{"compound": "Ga₆O", "space_group": "R-3m", "method": "DFT (LDA)", "unit-cell volume (hexagonal axes) [Å³]": 834.6, "number of atoms in the cell": 42}
{"compound": "Ca₂MgTeO₆", "space_group": "C2/m", "method": "SevenNet-0+D3(BJ) (machine-learned potential)", "cell volume [Å³]": 236.4, "number of atoms in the cell": 20}
{"compound": "V₆MoRh", "space_group": "Cmmm", "method": "r2SCAN-L", "unit cell volume (16 atoms) [Å³]": 218.2}
{"compound": "Zn₂TiMoN₄", "space_group": "R3m", "method": "DFT (r2SCAN)", "volume of the conventional unit cell (hexagonal axes) [Å³]": 252.0, "number of atoms in the cell": 24, "volume per atom [Å³]": 10.50}
{"compound": "MgMo₅Se₈", "space_group": "F-43m", "method": "DFT (LDA)", "unit cell volume (Z = 4) [Å³]": 1156}
{"compound": "Cu3NbS4", "space_group": "I-42m", "method": "PET-MAD-S 1.6 (machine-learned potential)", "conventional cell volume (Z = 2) [Å³]": 298.3, "volume per atom [Å³]": 18.64}
{"compound": "Si₄CSn₃", "space_group": "Cm", "method": "DFT (r2SCAN)", "cell volume [Å³]": 348.5, "number of formula units Z": 2, "volume per atom [Å³]": 21.78}
{"compound": "I8BrCl3", "space_group": "P1", "method": "PET-OMAD-S+D3(BJ) (machine-learned potential)", "unit-cell volume (Z = 1) [Å³]": 415.3, "volume per atom [Å³]": 34.61}
{"compound": "PdSi (palladium monosilicide)", "space_group": "P2₁3", "method": "MACE-MPA-0 (machine-learned potential)", "unit cell volume [Å³]": 113.2, "number of atoms in the cell": 8}
{"compound": "NaIrCdH₆", "space_group": "F-43m", "method": "DFT (r2SCAN)", "cell volume (Z = 4) [Å³]": 335.5, "volume per atom [Å³]": 9.320}
{"compound": "Ba3Sn(PF6)8", "space_group": "Cm", "method": "HSE06+D3", "volume of the conventional unit cell (120 atoms) [Å³]": 1732}
{"compound": "ZrFe₂Pd₈", "space_group": "C2/m", "method": "DFT (r2SCAN)", "cell volume V (22 atoms) [Å³]": 330.7, "volume per atom [Å³]": 15.03}
{"compound": "LaTaSi₃", "space_group": "P6₃/mmc", "method": "DFT (PBEsol)", "unit cell volume (Z = 2) [Å³]": 188.9, "volume per atom [Å³]": 18.89}
{"compound": "Rb₂Sr₂Cl₃I₃", "space_group": "Pmmm", "method": "rev-vdW-DF2", "unit cell volume [Å³]": 437.9, "number of formula units Z": 1}
{"compound": "WC2", "space_group": "R-3m", "method": "HSE03", "unit-cell volume (hexagonal axes, 9 atoms) [Å³]": 75.79, "volume per atom [Å³]": 8.421}
{"compound": "KMnP₃O₉", "space_group": "R3", "method": "r2SCAN+U", "unit cell volume (hexagonal axes, 42 atoms) [Å³]": 659.8, "volume per atom [Å³]": 15.71}
{"compound": "TaSn₂", "space_group": "Fddd", "method": "hybrid DFT (HSE06)", "unit cell volume [Å³]": 1065, "number of atoms in the cell": 48}
{"compound": "CoFe₂TiO₆", "space_group": "R3", "method": "r2SCAN+U", "unit-cell volume (hexagonal axes, Z = 3) [Å³]": 307.8}
{"compound": "SrY₄Rh₅", "space_group": "P4/mmm", "method": "DFT (r2SCAN)", "unit cell volume [Å³]": 205.8, "number of formula units Z": 1}
{"compound": "K₂SrAs₆", "space_group": "Pa-3", "method": "hybrid DFT (HSE06)", "conventional cell volume (36 atoms) [Å³]": 1091}
{"compound": "YAl₂N₃", "space_group": "Immm", "method": "DFT (PBE)", "volume of the conventional unit cell (12 atoms) [Å³]": 130.6, "volume per atom [Å³]": 10.88}
{"compound": "Li₂CuCl₄ (Kochi's catalyst)", "space_group": "C2/m", "method": "r2SCAN+U", "unit-cell volume [Å³]": 267.8, "number of atoms in the cell": 14}
{"compound": "Pb₅Ge₄Si₇", "space_group": "Pm", "method": "DFT (PBEsol)", "unit cell volume [Å³]": 410.3, "number of formula units Z": 1}
{"compound": "Al₂InGaO₆", "space_group": "R3", "method": "SevenNet-l3i5 (machine-learned potential)", "unit cell volume (hexagonal axes) [Å³]": 303.0, "number of formula units Z": 3}